Within r²SCAN, LaMgZn5 (Pnma) is found to have a ρλ along the worst axis of 27.3 ×10⁻¹⁶ Ω m².

Within r²SCAN, tetragonal Rh3AuGa2 (P4/mmm) is found to have an average interband ε₂ between 800 and 2500 nm of 28.